DFT results

crystal & space group & case & functional & remark & result \\
\hline
GaAgCu$_2$ & Pmmn & - & r²SCAN & - & number of electrons in occupied 4p states per Ga atom 2.8; occupied Ga 4p band centre relative to E$_F$ -3.68 eV \\
AlIn$_7$Sb$_8$ & F$\bar{4}$3m & conduction-band electrons & r2SCAN with spin–orbit coupling & The undoped crystal's own electrons and holes change the coefficient by 10 μV/K or more up to 10¹⁸ per cm³ at 600 K and up to 10¹⁸ at 900 K, and the second set's often at heavier doping and lower temperature too. Those values hang on the gap, and on giving electrons and holes the same relaxation time. r2SCAN usually makes a gap too narrow. HSE06 gives these bands a gap of 0.38 eV & S at carrier concentration 1e+18 cm⁻³ and T = 900 K -113 μV K⁻¹; S at carrier concentration 1e+19 cm⁻³ and T = 900 K -156 μV K⁻¹ \\
NpRhCdO$_6$ & P$\bar{3}$1c & - & r²SCAN & - & total magnetic moment per atom 0.00 μB/atom \\
Y$_5$AsTe$_5$ & C2/m & - & r2SCAN+rVV10 & - & shear modulus μ 35.5 GPa; E-modulus 88.0 GPa; negative ratio of transverse to axial strain 0.24; crystal density 5.77 g/cm^3; bulk modulus (K) 55.9 GPa; universal anisotropic index 1.2 \\
CdHg4Se3Te2 & Cm & - & HSE06 & - & formation energy per atom -0.36 eV atom⁻¹ \\
monolayer Bi2Se3 on Os(10-10) & - & - & r2SCAN+rVV10 with HSE06 band edges & the sheet didn't stay whole; this method failed a lab check: a barrier's change between two contacts, against spectra & φ$_{Bp}$ 1.299 eV \\
zinc oxide & R3m & - & r²SCAN & - & highest longitudinal piezoelectric constant e 1.17 C/m²; piezoelectric coefficient d$_{33}$ maximized over crystal orientation 10.0 pC/N; maximum piezoelectric strain constant in shear 15.2 pC/N; hydrostatic d coefficient magnitude 0.0 pC/N; maximum g$_{33}$ over all directions 98.1 mV m/N; maximum thickness-mode electromechanical coupling coefficient k_t² 6.7 % \\
Ag3AsSe3 & R3c & (11-20) surface, ending in Se over half a plane of As and Ag, from the bulk band edges & r²SCAN & - & surface electron affinity 3.87 eV \\
cesium zinc phosphate & Pna2$_1$ & - & HSE06 & - & high-frequency dielectric constant 2.52; refractive index 1.59; refractive index anisotropy (Δn) 0.012; sub-gap reflectivity R 0.051; α$_e$ 9.44 Å³ per formula unit \\
terbium(III) sulfide & Pnma & - & r²SCAN & - & rms vibrational amplitude of terbium along a single axis at T = 0 K 0.034 angstrom; rms vibrational amplitude of sulfur along a single axis at T = 0 K 0.050 angstrom \\
Li$_6$TiY$_2$ & P6/mmm & - & HSE06 & - & total magnetic moment per atom 0.20 μB/atom \\
In$_2$Pt$_8$Pd & Immm & - & r²SCAN & - & D(E$_F$) 0.83 per eV per atom \\